(C₆H₈N₄)I₂ [C2/m, No. 12] / r²SCAN+rVV10 / isochoric specific heat at 298 K 0.514 J/(g K)
Cr₃P [Pm3̄n, No. 223] / r2SCAN meta-GGA / volume 10.8 Å³/atom
Rb₂TlCu₂Cl₆ [P1̄, No. 2] / r²SCAN+rVV10 / states at Fermi level with spin-orbit coupling 0.46 per eV per atom
Ga₂TeSeS [Cc, No. 9], at a temperature of 600 K / r²SCAN+rVV10 / median free path (heat carriers) 34 nm / median speed (heat carriers) 1.9 km/s / median lifetime (heat carriers) 16 ps